Co2LaNP [Cmcm, No. 63]
functional: r2SCAN
absorption cross section per unit volume of a small sphere in water from 400 to 700 nm: 19 μm²/μm³
absorption cross section per unit volume of a small sphere in water from 700 to 1350 nm: 6.9 μm²/μm³

perovskite-type BRh3Tm
functional: r2SCAN
absorption cross section per unit volume of a small sphere in water from 400 to 700 nm: 10 μm²/μm³
absorption cross section per unit volume of a small sphere in water from 700 to 1350 nm: 3.6 μm²/μm³